O$_6$PtSrTe [P312], for T = 600 K; r2SCAN meta-GGA; frequency below which heat is carried (50%) 73 cm-1; frequency below which heat is carried (90%) 178 cm-1
AlIrRhZr [F$\bar{4}$3m]; r2SCAN meta-GGA; reflectance (450 nm) 37 %; reflectance (550 nm) 41 %; reflectance (633 nm) 51 %; reflectance (650 nm) 51 %
AgBF$_4$ [Pnma]; r2SCAN meta-GGA; strongest infrared line 985 cm-1; strongest infrared line's intensity 740 km/mol; total infrared intensity 2295 km/mol; highest polar longitudinal frequency 1174 cm-1
Ag$_{1.5}$Cu$_{1.5}$PS$_4$ [Pmn2$_1$], chemically disordered alloy; r2SCAN meta-GGA; mixing energy 20.8 meV/atom; interaction parameter 0.222 eV per shared site; density 4.50 g/cm³; volume above Vegard's law -0.2 %
AsBa$_8$Bi$_3$Se$_2$ [C2]; r2SCAN meta-GGA; density 5.84 g/cm³; energy above competing phases 8 meV/atom; cohesive energy 3.77 eV/atom
chalcopyrite AgInSe$_2$ [I$\bar{4}$2d], (110)-oriented surface, slab thickness = 6.4 Å; DFT-LDA (remark: doubtful: it includes the strain energy of another functional's geometry); surface energy 0.41 J/m2
Ni$_2$RuW [I4/mmm]; r2SCAN meta-GGA; formation energy 0.02 eV/atom
GaZrF5 [P21/c]; r2SCAN meta-GGA; electrons per atom (filled shells, F 2p) 5.5; band centre from the valence band top (filled shells, F 2p) -4.59 eV
Al7S10 [R32]; HSE06 hybrid DFT; theoretical least direct gap 3.69 eV; theoretical band gap with spin-orbit coupling 3.68 eV
CoIr$_4$ [C2/m], neutral Vac$_\text{Ir}$ defect, 30-atom supercell; PBEsol+DMFT; largest lasting moment of a d shell in the paramagnet 0.632 μB; largest instantaneous moment of a d shell 1.623 μB
Bi$_2$S$_6$SmTl$_3$ [C2/m]; r2SCAN+rVV10 shifted to the HSE06 gap (remark: 4f levels left out); theoretical onset above band gap 0.59 eV; onset of direct absorption at 10 per μm 2.52 eV; direct absorption at 589 nm 0.62 per μm; efficiency of an ideal solar cell 0.5 μm thick by direct absorption 14.0 %
CsO$_3$ [P2$_1$/c]; r2SCAN meta-GGA; mean Bader basin volume (Cs) 36.1 Å³; mean Bader basin volume (O) 15.1 Å³
ordered Mg$_{0.5}$Hg$_{0.5}$Te [I$\bar{4}$2d], Vac$_\text{Te}$ defect, at the defect's most favorable μ limit; r2SCAN+rVV10 with HSE06 band edges; formation energy with Fermi level in mid gap 1.79 eV
ordered PbGe$_{0.25}$Sn$_{0.75}$ [P$\bar{4}$3m]; r2SCAN meta-GGA; lowest optical phonon at the zone centre (negative if imaginary) 21.68 cm⁻¹
F$_6$GaPd [P$\bar{1}$]; r2SCAN meta-GGA; density of states within about 0.2 eV of the Fermi level 0.606 states/eV per atom
Cd$_4$HgSeTe$_4$ [I$\bar{4}$]; PET-MAD-S 1.6 (machine-learned potential); formation energy -0.54 eV/atom
AgWSbO6 [P-31c]; r2SCAN meta-GGA; field gradient Vzz (Ag) 1.42 ×10²¹ V/m²; field gradient's asymmetry (Ag) 0.00; field gradient Vzz (W) 9.80 ×10²¹ V/m²; field gradient's asymmetry (W) 0.00; field gradient Vzz (Sb) 1.79 ×10²¹ V/m²; field gradient's asymmetry (Sb) 0.00
CsTiMoO4(AsO4) [P3], temperature: 300; HSE06 hybrid DFT; lattice thermal conductivity in its best direction at 300 K by the Boltzmann equation in HSE06 1.15 W/(m K); mean lattice thermal conductivity with one isotope of each element at 300 K by the Boltzmann equation in HSE06 0.90 W/(m K); share of the heat-carrying phonons' scattering that is by four-phonon collisions at 300 K by the Boltzmann equation in HSE06 34.0 %; free path beyond which half of the heat is carried at 300 K by the Boltzmann equation in HSE06 1.6 nm; lattice thermal conductivity along a at 300 K by the Boltzmann equation in HSE06 1.15 W/(m K); lattice thermal conductivity along b at 300 K by the Boltzmann equation in HSE06 1.15 W/(m K)
InRu$_4$Zr$_5$ [P4/mmm], +2.4% [100] uniaxial strain, lateral dimensions fixed; r2SCAN meta-GGA; energy relative to the unstrained cell 9.872 meV/atom; uniaxial stress, positive in tension 6.935 GPa
Sr2AuScO6 [Fm-3m]; r2SCAN meta-GGA; formation energy -2.31 eV/atom
DyLiO$_{12}$P$_4$ [C2/c]; r2SCAN meta-GGA; distance to the next valence band 0.00 eV
In$_3$PdPt$_2$Sc$_3$ [P$\bar{6}$2m]; r2SCAN meta-GGA; electrons per atom (filled shells, In 5s) 1.2; band centre from the Fermi level (filled shells, In 5s) -6.05 eV; electrons per atom (filled shells, In 5p) 2.4; band centre from the Fermi level (filled shells, In 5p) -2.75 eV
Al$_4$CuLa [Cmcm]; r2SCAN meta-GGA; elastic constant (C11) 166 GPa; elastic constant (C12) 36.8 GPa; elastic constant (C13) 58.8 GPa; elastic constant (C22) 171 GPa; elastic constant (C23) 36.4 GPa; elastic constant (C33) 149 GPa
SbAsSe3 [Pnma]; r2SCAN+rVV10; field gradient Vzz (Sb) -17.8 ×10²¹ V/m²; field gradient's asymmetry (Sb) 0.19; quadrupole coupling size (Sb) 234 MHz; highest NQR line (Sb) 69.6 MHz; field gradient Vzz (As) -1.76 ×10²¹ V/m²; field gradient's asymmetry (As) 0.05
Co$_3$Fe$_5$ [Im$\bar{3}$m]; r2SCAN meta-GGA; magnetisation 2.43 T; spin polarisation at Fermi level 9 %
CdAlSbS [R3m], S on Sb's site, in the growth that favours it most; r2SCAN+rVV10 with HSE06 band edges; formation energy with Fermi level in mid gap 0.61 eV
BaClO$_6$Rh [P312]; DFT (PBEsol) (remark: doubtful: two programs disagree under PBEsol); volume 13.7 Å³/atom
TmNiGa4 [No. 63], (112)-oriented surface, Ga termination above Ni; r2SCAN meta-GGA; tensile surface stress averaged over directions 1.6 N/m
Lu$_2$O$_2$Pt [I4/mmm]; SevenNet-l3i5 (machine-learned potential); volume 16.3 Å³/atom
Co$_4$FeNi$_{12}$Pt [P$\bar{1}$], +2% [100] uniaxial strain, lateral dimensions fixed; HSE06 hybrid DFT; theoretical band gap 0.00 eV
O$_5$SbTl$_5$ [Cmc2$_1$]; r2SCAN shifted to the HSE06 gap; theoretical onset above band gap 0.41 eV; onset of direct absorption at 10 per μm 2.87 eV; direct absorption at 589 nm 0.00 per μm; efficiency of an ideal solar cell 0.5 μm thick by direct absorption 11.6 %
CrW$_5$ [P4/mmm]; PET-OMat-S (machine-learned potential); lowest optical phonon at the zone centre (negative if imaginary) 85.26 cm⁻¹